DFT-r2SCAN predicts that an antimony substitutional on silicon in a-Hf16.67O66.67Si16.67 (site-mean value, ε_F = 0 at VBM, reference phases: antimony (rhombohedral) and elemental silicon) (remark: the same calculation in HSE06 failed its lab check; a learned potential made the glass) has a formation energy in charge state +1 of 4.20 eV, a formation energy in charge state 0 of 6.04 eV and a formation energy in charge state -1 of 7.33 eV.